First-principles data

amorphous Ga46Zn37W17 oxide by r2SCAN+rVV10 (remark: a learned potential made the glass) → vibrational entropy at 300 K 2.55 k_B per atom, zero-point energy 68.7 meV/atom
TiMoAuAl (Pmmm) by DFT-r2SCAN → energy above hull 37 meV/atom, cohesive energy 4.74 eV/atom, states at Fermi level 0.58 per eV per atom, unenhanced Sommerfeld coefficient 5.52 mJ/(mol K²), density 9.81 g/cm³, formation energy with spin-orbit coupling -0.431 eV/atom
silver selenide (Ag2Se) (Pnma) by PET-OMAD-S (machine-learned potential) → lowest optical phonon at the zone centre (negative if imaginary) 31.35 cm⁻¹, mean linear thermal expansion coefficient at 300 K 23.03 10⁻⁶/K, mean Grüneisen parameter at 300 K 2.315, heat capacity at constant pressure at 300 K 76.86 J/(mol K), entropy at 298.15 K 143.85 J/(mol K); vs lab value: Ag2Se (P212121): heat capacity = 81.76 J/(mol K) (298 K); Ag2Se (orthorhombic, P212121): standard entropy = 151 J/(mol K) (298 K); Ag2Se (α, orthorhombic, P212121): linear thermal expansion coefficient = 35.4 10⁻⁶/K (298 K)
Ba2EuMoO6 (Fm-3m) by DFT-r2SCAN → energy above hull 7 meV/atom, cohesive energy 5.81 eV/atom, states at Fermi level 0.35 per eV per atom, unenhanced Sommerfeld coefficient 8.1 mJ/(mol K²), density 6.65 g/cm³
SrRh6Sb3As (P-6m2) by DFT-r2SCAN → energy above hull 26 meV/atom, cohesive energy 4.69 eV/atom, states at Fermi level 0.57 per eV per atom, unenhanced Sommerfeld coefficient 14.6 mJ/(mol K²), density 9.75 g/cm³, formation energy with spin-orbit coupling -0.596 eV/atom
Sc5Ni4Ge6 (Immm) by DFT-r2SCAN → energy above hull 8 meV/atom, cohesive energy 4.93 eV/atom, states at Fermi level 0.29 per eV per atom, unenhanced Sommerfeld coefficient 10.3 mJ/(mol K²), density 6.14 g/cm³
Sr6Ir2In (Immm) by DFT-r2SCAN → energy above hull 62 meV/atom, cohesive energy 3.31 eV/atom, states at Fermi level 0.39 per eV per atom, unenhanced Sommerfeld coefficient 8.19 mJ/(mol K²), density 5.55 g/cm³, formation energy with spin-orbit coupling -0.247 eV/atom
MnNi4Au (F-43m) by DFT-r2SCAN → energy above hull 87 meV/atom, cohesive energy 4.27 eV/atom, states at Fermi level 0.89 per eV per atom, unenhanced Sommerfeld coefficient 12.54 mJ/(mol K²), density 10.94 g/cm³, formation energy with spin-orbit coupling -0.065 eV/atom
YNiGaAl3 (Cmcm) by DFT-r2SCAN → energy above hull 23 meV/atom, cohesive energy 4.34 eV/atom, states at Fermi level 0.33 per eV per atom, unenhanced Sommerfeld coefficient 4.74 mJ/(mol K²), density 4.87 g/cm³
NiCo2Pt (P4/mmm) by PBEsol+DMFT → electronic heat capacity coefficient γ 117.36 mJ/(mol K²)
V4Nb2MoWS16 (Amm2) by PBEsol+DMFT → electronic heat capacity coefficient γ 70.87 mJ/(mol K²)
Ca2RuPtN (P4/mmm) by DFT-r2SCAN → energy above hull 134 meV/atom, cohesive energy 4.85 eV/atom, states at Fermi level 0.39 per eV per atom, unenhanced Sommerfeld coefficient 4.65 mJ/(mol K²), density 7.25 g/cm³, formation energy with spin-orbit coupling -0.636 eV/atom
Sc5Ge3 (I4/mcm) by DFT-r2SCAN → energy above hull 90 meV/atom, cohesive energy 4.80 eV/atom, states at Fermi level 0.68 per eV per atom, unenhanced Sommerfeld coefficient 12.88 mJ/(mol K²), density 4.55 g/cm³
La5Mg4Ga4 (I4/m) by DFT-r2SCAN → energy above hull 49 meV/atom, cohesive energy 3.37 eV/atom, states at Fermi level 0.63 per eV per atom, unenhanced Sommerfeld coefficient 19.2 mJ/(mol K²), density 5.13 g/cm³
Nb3Ru4Cu (I4/mmm) by PBEsol+DMFT → electronic heat capacity coefficient γ 6.592 mJ/(mol K²)
CaIrPdGe2 (I-4m2) by DFT-r2SCAN → energy above hull 41 meV/atom, cohesive energy 4.91 eV/atom, states at Fermi level 0.55 per eV per atom, unenhanced Sommerfeld coefficient 6.50 mJ/(mol K²), density 8.80 g/cm³, formation energy with spin-orbit coupling -0.685 eV/atom
CuCo2(PO4)2 (P-1) by r2SCAN+U → vibrational entropy (50 K) 12 J/(mol K), vibrational entropy (100 K) 51 J/(mol K), vibrational entropy (200 K) 139 J/(mol K), vibrational entropy (298 K) 217 J/(mol K), vibrational entropy (600 K) 394 J/(mol K), vibrational entropy (1000 K) 546 J/(mol K)
ScMnGe (Pnma) by DFT-r2SCAN → energy above hull 0.0 meV/atom, cohesive energy 4.40 eV/atom, states at Fermi level 0.64 per eV per atom, unenhanced Sommerfeld coefficient 4.53 mJ/(mol K²), density 5.49 g/cm³
NbV2Ga (Fm-3m), double counting: fixed, bands: pbesol, kelvin: 600 by PBEsol+DMFT at 600 K with a fixed double counting → magnetic ions' share of the states at the poorer edge of the gap by DMFT, taken as 0 if there is no gap or a wide band sets it 0.00 %, electronic heat capacity coefficient by DMFT 8.4 mJ/(mol K²)
CaNiAgGe (P4/nmm) by PBEsol+DMFT → electronic heat capacity coefficient γ 6.576 mJ/(mol K²)
Y3Sc3CuTe2 (P-62m) by DFT-r2SCAN → energy above hull 12 meV/atom, cohesive energy 4.41 eV/atom, states at Fermi level 1.07 per eV per atom, unenhanced Sommerfeld coefficient 22.59 mJ/(mol K²), density 5.41 g/cm³, formation energy with spin-orbit coupling -0.756 eV/atom
Zr2Ti3VO2 (Imm2), -1.2% [010] uniaxial strain by PBEsol+DMFT → electronic heat capacity coefficient γ 15.856 mJ/(mol K²)
La2Au4SnSb (P-3m1) by DFT-r2SCAN → energy above hull 21 meV/atom, cohesive energy 4.24 eV/atom, states at Fermi level 0.36 per eV per atom, unenhanced Sommerfeld coefficient 6.80 mJ/(mol K²), density 11.2 g/cm³, formation energy with spin-orbit coupling -0.825 eV/atom
VSi (P213) by PBEsol+DMFT → electronic heat capacity coefficient γ 2.762 mJ/(mol K²)